cubic perovskite BaNbO3 (space group Pm-3m), (100) surface by r2SCAN -> workfunction 1.83 eV
Nb6Si5 (space group Ibam, #72), (211) slab by r2SCAN -> workfunction 4.28 eV
AlSi3C3N (space group Pmm2, #25), (010) slab by r2SCAN -> workfunction 4.20 eV
BaCuAs (space group P6_3/mmc, #194), (0001) slab, terminated by a half-occupied layer of Ba, with CuAs beneath by r²SCAN+rVV10 -> workfunction 1.79 eV
Ba2AuCu (space group R3m), (11-20) surface, 6.8 Å film by HSE06 -> workfunction 2.58 eV
La2Zn3Ga5 (space group P-4m2), (110) surface by r2SCAN -> workfunction 3.88 eV
YIrSi3 (space group I4mm, #107), (001) slab, Ir-terminated, with 2 Si beneath by r2SCAN -> workfunction 4.60 eV
ordered PdTeSe0.5S0.5 (space group P2_1, #4), (100) slab, 18.3 Å slab by HSE06 (remark: doubtful: this k-mesh is coarse for a metal) -> workfunction 5.00 eV